First-principles data

Within r²SCAN+rVV10 with HSE06 band edges, Bi2Se3O10 (11-1) (C2/c) on a TiO2 (100) (P4_2/mnm) substrate is found to have a valence band discontinuity ΔE_v (positive if higher in Bi2Se3O10) of 0.302 eV. Within r²SCAN+rVV10, the (21-3) surface plane of Ni7Ta3 (P-1, triclinic) (spin-paired calculation) is found to have a surface energy per unit area of 3.01 J m-2.